formula & space group & method & result \\
\hline
ZrPd$_4$Pt & Cmmm & r²SCAN & field gradient Vzz (Zr) -0.91 ×10²¹ V/m²; quadrupole coupling size (Zr) 3.87 MHz; highest NQR line (Zr) 1.16 MHz \\
Hf$_2$Mo$_3$B$_4$ & Pnma & r²SCAN & field gradient Vzz (Hf) 15.1 ×10²¹ V/m²; field gradient's asymmetry (Hf) 0.32; quadrupole coupling size (Hf) 1232 MHz; highest NQR line (Hf) 261 MHz \\
BaSr$_2$Cr$_2$O$_8$ & C2 & r2SCAN+U & field gradient Vzz (Ba) -22.3 ×10²¹ V/m²; field gradient's asymmetry (Ba) 0.02; quadrupole coupling size (Ba) 127 MHz; highest NQR line (Ba) 63.7 MHz; field gradient Vzz (Sr) -5.86 ×10²¹ V/m²; field gradient's asymmetry (Sr) 0.18 \\
BaSrMnTe$_3$ & Pnma & r2SCAN+rVV10 & field gradient Vzz (Ba) -3.61 ×10²¹ V/m²; field gradient's asymmetry (Ba) 0.05; quadrupole coupling size (Ba) 20.6 MHz; highest NQR line (Ba) 10.3 MHz; field gradient Vzz (Sr) 2.27 ×10²¹ V/m²; field gradient's asymmetry (Sr) 0.78 \\
Ce$_2$BeSiC & P2$_1$/m & r²SCAN & field gradient Vzz (Be) -0.63 ×10²¹ V/m²; field gradient's asymmetry (Be) 0.90; quadrupole coupling size (Be) 0.810 MHz; highest NQR line (Be) 0.456 MHz; field gradient Vzz (Si) -0.56 ×10²¹ V/m²; field gradient's asymmetry (Si) 0.78 \\
SrIr$_2$Ga$_5$ & Immm & r²SCAN & field gradient Vzz (Sr) 6.63 ×10²¹ V/m²; field gradient's asymmetry (Sr) 0.12; quadrupole coupling size (Sr) 48.9 MHz; highest NQR line (Sr) 8.14 MHz \\
Sr3Pt3In & C2/m & r²SCAN & field gradient Vzz (In) 4.27 ×10²¹ V/m²; field gradient's asymmetry (In) 0.36; quadrupole coupling size (In) 79.7 MHz; highest NQR line (In) 13.1 MHz \\
Zr$_2$Ni$_9$Zn & P4/mmm & r²SCAN & field gradient Vzz (Zr) 0.20 ×10²¹ V/m²; field gradient's asymmetry (Zr) 0.00; quadrupole coupling size (Zr) 0.863 MHz; highest NQR line (Zr) 0.259 MHz; field gradient Vzz (Zn) -0.30 ×10²¹ V/m²; field gradient's asymmetry (Zn) 0.00 \\